First-principles data

With r2SCAN+rVV10, we obtain for a (121) slab of indium sulfide (In₄S) (I4/m) a surface energy σ of 0.34 J/m².
With r2SCAN, we obtain for the (111) surface of Ta3Co2Si (Fd-3m) a surface energy σ of 2.96 J/m².
Calculations on a (0001)-oriented intermetallic Ni₃InGa₂ surface (P6/mmm) (another termination, nonmagnetic calculation) with r2SCAN yield a surface energy σ of 1.26 J/m².
Calculations on a (101)-oriented intermetallic PdInSn surface (Cmce) with r2SCAN yield a surface energy σ of 0.85 J/m².